Computed values

r²SCAN gives RhPd2Be3 [P4/mmm] a theoretical density of 8.69 g/cm3, a cohesive energy of the solid of 4.83 eV/atom and a total density of states (TDOS) at E_F of 0.13 per eV per atom.
r²SCAN+rVV10 gives Rb2CuMnBr6 [Pbam] a theoretical density of 4.51 g/cm3, a cohesive energy of the solid of 3.12 eV/atom and a total density of states (TDOS) at E_F of 0.097 per eV per atom.
r²SCAN+rVV10 gives Y2C2BrF [C2/m] a theoretical density of 4.73 g/cm3, an energy above the convex hull of competing phases of 32 meV per atom, a cohesive energy of the solid of 6.18 eV/atom and a total density of states (TDOS) at E_F of 0.22 per eV per atom.
GGA-PBE gives BaTe2O6 [Cmcm] a theoretical density of 5.85 g/cm3, an energy above the convex hull of competing phases of 109 meV per atom and a cohesive energy of the solid of 4.23 eV/atom.
r²SCAN+rVV10 predicts that Zr2CTe2 [R-3m] has a theoretical density of 6.77 g/cm3, an energy above the convex hull of competing phases of 128 meV per atom, a cohesive energy of the solid of 5.86 eV/atom and a total density of states (TDOS) at E_F of 0.64 per eV per atom.
r²SCAN gives ScTiN2 [I4_1/amd] a theoretical density of 4.86 g/cm3, an energy above the convex hull of competing phases of 26 meV per atom, a cohesive energy of the solid of 6.61 eV/atom and a total density of states (TDOS) at E_F of 0.33 per eV per atom.
r²SCAN predicts that LiThON [R-3m] has a theoretical density of 8.03 g/cm3 and a cohesive energy of the solid of 6.02 eV/atom.
r²SCAN+rVV10 gives Cs4FeO3 [P-1] a theoretical density of 5.10 g/cm3, an energy above the convex hull of competing phases of -16 meV per atom and a cohesive energy of the solid of 3.51 eV/atom.